DFT results

C1 Nb1 Ti8 [R-3m] | r2SCAN | volume of the unit cell (hexagonal axes, Z = 3) 489.6 Å³
Pd1 Pt3 S8 [R-3m] | r2SCAN+D3(BJ) | volume of the unit cell (hexagonal axes) 705.5 Å³ | number of atoms in the cell 36 | volume per atom 19.60 Å³
Ca1 O6 Sr1 Zr2 [Pmn2_1] | PBEsol | volume of the unit cell 264.9 Å³ | number of formula units Z 2
Be1 Ge1 P2 [Cm] | PET-OMat-S (machine-learned potential) | volume of the unit cell 142.0 Å³ | number of formula units Z 2
Cd6 Mg1 S3 Se4 [R3m] | r2SCAN | volume of the unit cell (hexagonal axes, Z = 3) 902.9 Å³
MgCuAl2 [Cmcm] | r2SCAN | volume of the unit cell 260.0 Å³ | number of formula units Z 4
As1 K1 Sn1 [P6_3mc] | PBEsol | volume of the unit cell 185.8 Å³ | number of formula units Z 2 | volume per atom 30.97 Å³
Ca6 Ge1 O8 [Fm-3m] | r2SCAN | volume of the unit cell 830.4 Å³ | number of atoms in the cell 60
Cd1 Se4 Zn3 [P-4m2] | Stillinger-Weber (force field) | volume of the unit cell 191.5 Å³ | number of formula units Z 1
Ga3 Ir1 Ti6 [P2_1/m] | r2SCAN | volume of the unit cell (Z = 2) 312.2 Å³
K1 Li1 Te1 [P-6m2] | optPBE-vdW | volume of the unit cell (3 atoms) 96.78 Å³
AgMg2GaSe4 [I-42m] | r2SCAN+rVV10 | volume of the unit cell (16 atoms) 404.0 Å³
Au2 K2 S4 Sn1 [P-1] | r2SCAN | volume of the unit cell (18 atoms) 496.4 Å³
Br2 I1 In1 Sn1 [C2/m] | PET-MAD-S 1.6 (machine-learned potential) | volume of the unit cell (20 atoms) 783.9 Å³
Ca3Zr2O7 [I4/mmm] | PBEsol | volume of the unit cell (24 atoms) 337.0 Å³
Ge2 Mo1 Ru1 [P2_1] | PET-OMat-S (machine-learned potential) | volume of the unit cell (Z = 2) 121.2 Å³ | volume per atom 15.14 Å³
Hf1 S6 Sn1 Ti1 [P1] | rev-vdW-DF2 | volume of the unit cell (Z = 1) 196.2 Å³ | volume per atom 21.80 Å³
B2 TmAu | HSE06+D3 | volume of the unit cell 41.88 Å³ | number of atoms in the cell 2
ordered Cs0.5Na0.5MgBi [P4mm] | PET-MAD-S 1.6+D3(BJ) (machine-learned potential) | volume of the unit cell 208.4 Å³ | number of atoms in the cell 6
WTa2S4Se2 [P-6m2] | r2SCAN+D3(BJ) | volume of the unit cell (9 atoms) 182.8 Å³
KCu2F6 [I41/amd] | r2SCAN | volume of the unit cell (36 atoms) 512.6 Å³
Co1 O6 Sr2 Ti1 [P4/mmm] | r2SCAN+U | volume of the unit cell 116.1 Å³ | number of atoms in the cell 10
ordered Hf0.5Ti0.5GeO4 [I-4] | PBEsol | volume of the unit cell 236.2 Å³ | number of atoms in the cell 24
Br1 Cl1 I1 Li3 [Cc] | r2SCAN | volume of the unit cell 618.5 Å³ | number of atoms in the cell 24
Na2FCl [P4/mmm] | PET-MAD-S 1.6 (machine-learned potential) | volume of the unit cell 71.42 Å³ | number of formula units Z 1 | volume per atom 17.85 Å³
As1 C2 Ge1 Zr4 [P-6m2] | PET-OMAD-S (machine-learned potential) | volume of the unit cell 128.7 Å³ | number of atoms in the cell 8
BaSrAuSb [F-43m] | PBEsol | volume of the unit cell 502.2 Å³ | number of atoms in the cell 16 | volume per atom 31.39 Å³
As1 Ga1 In3 N3 [P3m1] | vdW-DF-cx | volume of the unit cell 139.9 Å³ | number of formula units Z 1
P2 S7 Zr1 [Fddd] | r2SCAN+rVV10 | volume of the unit cell 3830 Å³ | number of atoms in the cell 160
Ba1 Cl1 Se1 [C2/m] | r2SCAN | volume of the unit cell 374.0 Å³ | number of atoms in the cell 12
As2 Ba3 O6 [R-3m] | r2SCAN | volume of the unit cell (hexagonal axes) 601.9 Å³ | number of atoms in the cell 33
HfSiGe2O8 [Cmmm] | PET-OMAD-S (machine-learned potential) | volume of the unit cell 233.8 Å³ | number of atoms in the cell 24 | volume per atom 9.743 Å³